Calculated properties

| Compound | Symmetry | System | Functional | Remark | Result |
|---|---|---|---|---|---|
| Zr3PbC | Cmcm | +1.6% biaxial strain in the (010) plane | PBEsol | - | near-Fermi-level density of states (DOS, window half-width ≈ 0.2 eV) 0.523 states/eV per atom; strain-induced change in total energy 5.841 meV per atom; mean in-plane stress (negative in compression) 3.048 GPa |
| NbAgGa2 | P4/mmm | - | HSE06 | - | near-Fermi-level density of states (DOS, window half-width ≈ 0.2 eV) 0.210 states/eV per atom |
| Au4Ag2Cd3 | C2/m | - | rVV10 | doubtful | near-Fermi-level density of states (DOS, window half-width ≈ 0.2 eV) 0.276 states/eV per atom |
| Ti2HfSn | Cmcm | on the lattice of Ti2TaSn | HSE06 | - | near-Fermi-level density of states (DOS, window half-width ≈ 0.2 eV) 0.349 states/eV per atom |